First-principles data

With DFT-r2SCAN, we obtain for cubic LaNiBi (No. 216) a volume of the conventional unit cell of 301.4 Å³, a number of formula units Z of 4 and a volume per atom of 25.12 Å³.

Calculations on rhombohedral Ga2Al3PSb4 (No. 160) with DFT-PBEsol yield a conventional cell volume (hexagonal axes) of 811.2 Å³ and a number of atoms in the cell of 30.

With DFT-r2SCAN, we obtain for tetragonal TlBa5I4 (No. 87) a volume of the conventional unit cell (20 atoms) of 899.6 Å³.

With rev-vdW-DF2, we obtain for CdCl2-type CdBr2 (R-3m) a conventional cell volume (hexagonal axes) of 262.2 Å³, a number of formula units Z of 3 and a volume per atom of 29.13 Å³.

Calculations on Cs2PbSnIBr5 (Pmmm) with MACE-MPA-0 (machine-learned potential) yield a conventional cell volume (Z = 1) of 439.5 Å³.

With DFT-PBEsol, we obtain for tetragonal Sn5S2Te3 (No. 139) a unit-cell volume of 565.4 Å³ and a number of formula units Z of 2.

With PET-OMAD-S (machine-learned potential), we obtain for cubic Ti5Cu3 (No. 229) a conventional cell volume (Z = 2) of 232.0 Å³ and a volume per atom of 14.50 Å³.

With DFT-r2SCAN, we obtain for monoclinic Fe7As (No. 12) a cell volume V (Z = 2) of 192.8 Å³.

With DFT-r2SCAN, we obtain for monoclinic Tb2W2C3 (No. 12) a unit cell volume (Z = 2) of 208.2 Å³.

Calculations on triclinic RbTlIn2Se2 (No. 2) with DFT-HSE06 yield a cell volume of 386.4 Å³, a number of atoms in the cell of 12 and a volume per atom of 32.20 Å³.

Calculations on monoclinic Sc2InN3 (No. 10) with optPBE-vdW yield a unit-cell volume of 145.4 Å³ and a number of formula units Z of 2.

Calculations on orthorhombic La2CuO4 (No. 64) with DFT-PBEsol yield a volume of the unit cell of 373.5 Å³ and a number of atoms in the cell of 28.